DFT results

Crystal & Space group & Case & Method & Remark & Result \\
\hline
OsGa₂ & Fddd & - & DFT (r2SCAN) & - & electron density of states mass 3.9 m_e; effective density of conduction states at 300 K 1.9e+20 per cm³; distance to the next conduction band 0.27 eV; hole mass 0.23 m_e; hole density of states mass 0.26 m_e; effective density of valence states at 300 K 3.3e+18 per cm³ \\
LiZn₂GaSe₄ & I4̄2m & - & DFT (r2SCAN) & - & density 4.737 g/cm³; mean distance to the nearest neighbour 2.438 Å; lattice constant a 5.735 Å; lattice constant c 11.15 Å; mean distance from the Se site to its 4 nearest neighbours 2.461 Å \\
2H-TaSe2 & P63/mmc & (0001) surface, ending in Se over Ta & r2SCAN+rVV10 & - & cleavage energy 23.0 meV/Å²; tensile surface stress averaged over directions 0.0 N/m \\
CrAl5 & R-3c & - & DFT (r2SCAN) & - & electrons per atom (filled shells, Cr 3d) 5.4; band centre from the Fermi level (filled shells, Cr 3d) -1.76 eV; electrons per atom (filled shells, Al 3p) 2.1; band centre from the Fermi level (filled shells, Al 3p) -4.47 eV \\
Nb2WCo4Ag & Pmmm & -1.5% uniaxial strain along [100] & DFT (r2SCAN) & - & density of states within about 0.2 eV of the Fermi level 0.854 states/eV per atom; energy relative to the unstrained cell 1.560 meV/atom; uniaxial stress, positive in tension -2.302 GPa \\
SrLa₂Zn₂Ga₂ & R3̄m & - & DFT (r2SCAN) & - & reflectance (450 nm) 63 %; reflectance (550 nm) 66 %; reflectance (633 nm) 62 %; reflectance (650 nm) 61 % \\
La₄CSe₃ & P2/c & - & r2SCAN+rVV10 & - & mean Bader charge (La) 1.59 e; mean Bader charge (C) -2.12 e; mean Bader charge (Se) -1.42 e \\
CoTi & P4/mmm & on the lattice of CoMn & PET-OMat-S (machine-learned potential) & - & highest zone-centre vibration of the computed cell 422.3 cm⁻¹ \\
SrPd₂SnP & I4mm & - & DFT (r2SCAN) & - & energy of formation -0.80 eV/atom \\
Lu2WO6 & P212121 & O vacancy, site 4a at 0.09 0.84 0.03 & r2SCAN with HSE06 band edges & - & zero phonon line (hole capture at charge +1) 3.88 eV; relaxation energy (hole capture at charge +1) 1.29 eV; mean phonon energy (hole capture at charge +1) 57 meV; classical barrier to nonradiative capture (hole capture at charge +1) 1.30 eV; emission peak if radiative (hole capture at charge +1) 2.59 eV; emission width at 300 K (hole capture at charge +1) 0.71 eV \\
BiGeF5 & P1 & - & r2SCAN shifted to the HSE06 gap+SOC & - & refractive index at long wavelengths 1.75; electronic permittivity 3.05; refractive index at 589 nm 1.79; birefringence at long wavelengths 0.029; birefringence at 589 nm 0.032; Abbe number 26 \\
sulvanite-type copper tantalum selenide & - & hole carriers & HSE06+SOC & - & Seebeck coefficient at 600 K (doping 1e+18 per cm³) 646 μV/K; Seebeck coefficient at 600 K (doping 1e+19 per cm³) 449 μV/K; Seebeck coefficient at 600 K (doping 1e+20 per cm³) 260 μV/K; Seebeck coefficient at 600 K (doping 1e+21 per cm³) 107 μV/K \\
Mg(101̄1)/Mg₃P₂O₈(011) & - & - & r2SCAN+rVV10 with HSE06 band edges & this method failed a lab check: a barrier's change between two metals on one substrate & electron barrier 1.78 eV; hole barrier 5.47 eV \\
ZrPd6Zn & P4/mmm & - & DFT (r2SCAN) & - & colour CIELAB (L*) 82; colour CIELAB (a*) -2; colour CIELAB (b*) -4; colour CIELAB (C*) 4 \\
Ag₂SiS₃ & Cmc2₁ & - & DFT (r2SCAN) & - & elastic constant (C44) 11.1 GPa; elastic constant (C55) 16.1 GPa; elastic constant (C66) 15.2 GPa \\
SrMnRhGe2 & I-4m2 & - & DFT (r2SCAN) & - & bulk modulus 78 GPa \\
LaRhAu & P2₁/c & - & DFT (r2SCAN) & - & interband ε2 (3 eV) 14; interband ε2 (5 eV) 8.8 \\
SrIn₅Ga & P4/mmm & - & DFT (r2SCAN) & - & states at the Fermi level per eV per atom of its element (Sr 4d) 0.28; states at the Fermi level per eV per atom of its element (In 5s) 0.10; states at the Fermi level per eV per atom of its element (In 5p) 0.31; states at the Fermi level per eV per atom of its element (Ga 4s) 0.056; states at the Fermi level per eV per atom of its element (Ga 4p) 0.15 \\
thallium chloroplatinate (Tl₂PtCl₆) & Fm3̄m & (111) facet, 11.2 Å thick layer & hybrid DFT (HSE06) & - & surface energy 0.05 J/m2 \\
Y2TiS5 & Pnma & - & DFT (r2SCAN) & - & bulk over shear modulus 1.90; longitudinal sound speed 6.12 km/s; transverse sound speed 3.40 km/s; mean sound speed 3.79 km/s; Debye temperature 421 K; minimum lattice thermal conductivity 1.0 W/(m K) \\
CrPd₅Au₆ & Immm & - & DFT (r2SCAN) & - & energy of formation -0.12 eV/atom \\
Ti₄Ir₃Zn & Fmmm & - & DFT (r2SCAN) & - & elastic constant (C44) 86.0 GPa; elastic constant (C55) 63.5 GPa; elastic constant (C66) 96.4 GPa \\
Zr5NbZn4 & P4/mmm & - & DFT (r2SCAN) & - & reflectance (450 nm) 55 %; reflectance (550 nm) 53 %; reflectance (633 nm) 53 %; reflectance (650 nm) 53 % \\
Re₃VS₄Te₄ & R3m & - & PBEsol+DMFT & - & largest lasting moment of a d shell in the paramagnet 0.164 μB; largest instantaneous moment of a d shell 1.794 μB; mass enhancement of the quasiparticles 1.048 \\
Mg₃Pd₂AuIn₃ & P6̄2m & - & DFT (r2SCAN) & - & colour CIELAB (L*) 84; colour CIELAB (a*) 2; colour CIELAB (b*) 2; colour CIELAB (C*) 3 \\
cuprous aluminate (CuAlO₂) & I4̄2d & - & DFT (r2SCAN) & - & lowest optical phonon at the zone centre (negative if imaginary) -90.53 cm⁻¹ \\
ZrO2 & - & He migration by the interstitial mechanism, monoclinic, charge 0 & DFT (r2SCAN) & this method missed its lab check & migration barrier (within the (1 0 0) plane) 1.62 eV \\
CeMgTcN₃ & P2₁/m & - & DFT (r2SCAN) & - & nearest neighbours (Tc–N) 2.04 Å; nearest neighbours (Mg–N) 2.11 Å; nearest neighbours (Ce–N) 2.35 Å \\
Ir₂FeAl & Fm3̄m & - & r2SCAN+SOC & - & orbital moments (spins along a, Ir) 0.055 μB; orbital moments (spins along a, Fe) 0.056 μB \\
VO(PO4) & P4/n & - & GW (G0W0@r2SCAN) & - & calculated band gap 3.57 eV \\
Zr₂VAl₃ & R3̄m & - & hybrid DFT (HSE06) & - & transverse speed of sound in a polycrystal 4.449 km/s; elastic Debye temperature 558.1 K \\
Ba₃HfTa₂S₉ & P6₃/mmc & - & DFT (r2SCAN) & - & density 5.71 g/cm³; energy above competing phases 31 meV/atom; cohesive energy 5.53 eV/atom \\